orthorhombic Ba2Hg5In (Pmmn) by DFT (r2SCAN) -> average volume per atom 30.5 Å3/atom
tetragonal Sc4Mg (I4/mmm) by DFT (r2SCAN) -> elastic shear modulus 31.9 GPa, modulus of elasticity 79.7 GPa, lateral contraction ratio ν 0.25, mass per unit volume 2.75 g/cc, K 52.9 GPa, universal elastic anisotropy index 2.4
alpha-CF4 (C2/c) by HSE06+D3 -> average electron effective mass 0.67 m_e
rhombohedral Hf2NbMoC4 (R3m), (11-20) surface, 8.0 Å film by DFT (PBEsol) -> electron work function 3.78 eV
orthorhombic CsLiThSe3 (Cmcm) by r²SCAN+rVV10 -> energy above the ground-state hull 0.0 meV atom⁻¹, atomization energy per atom 4.64 eV/atom, mass per unit volume 5.42 g/cc, formation energy with SOC -1.831 eV/atom
trigonal HfAl4C4 (P-3m1) by r²SCAN, with independent particles -> 365 nm k value of the film 0.46, n (film, λ = 365 nm) 2.83
tetragonal HfZrAg (I4mm) by DFT (r2SCAN) -> N(EF) with SOC 0.42 per eV per atom
monoclinic U2Pu3NbN6 (C2/m) by hybrid DFT (HSE06) -> theoretical electronic band gap 0.00 eV
cubic CaPuF6 (Fm-3m) by DFT (r2SCAN) -> Pu magnetic moment 3.55 Bohr magnetons
monoclinic Pd8InSb2 (Cm) by DFT (r2SCAN) -> Vzz(In) 13.7 ×10²¹ V/m², η of the EFG at In 0.36, In NQCC (absolute value) 256 MHz, highest pure quadrupole resonance frequency of indium 42.3 MHz, Vzz(Sb) -6.23 ×10²¹ V/m², η of the EFG at Sb 0.49
Cu2MgSnTe4 (I-42m) by r²SCAN+rVV10 and r²SCAN (remark: signs depend on the cell's orientation) -> piezoelectric polarisation per unit strain, e14 0.07 C/m2, piezoelectric polarisation per unit strain, e36 0.00 C/m2
tetragonal Hf5CoRh4 (P4/mmm) by DFT (r2SCAN) -> first-neighbor distance r(Hf–Co) 2.78 Å, first-neighbor distance r(Hf–Rh) 2.79 Å
tetragonal KCe2CuS5 (I4/mcm) by DFT (r2SCAN) -> ab-plane effective electron mass 12 m_e
CdxMg1−xS (x = 0.1875)/MgS heterojunction, (001) orientation, at the in-plane lattice constant of MgS by HSE06 + spin-orbit coupling -> CBM of MgS relative to Cd0.1875Mg0.8125S 0.403 eV, VBM of Cd0.1875Mg0.8125S relative to MgS 0.248 eV, theoretical energy gap of Cd0.1875Mg0.8125S 3.888 eV, theoretical energy gap of MgS 4.539 eV
tetragonal Cs2K2Mg4SbAs3 (I4mm) by r²SCANh -> average volume per atom 30.8 Å3/atom
rutile germanium(IV) oxide, complex formed by silicon at the germanium position and a germanium monovacancy (SiGe–VGe) by PBE0 (remark: the host may rearrange around Si_Ge–v_Ge(0); Si_Ge–v_Ge can rearrange into a lower defect) -> charge-state transition level (0/2-) referenced to the VBM 2.00 eV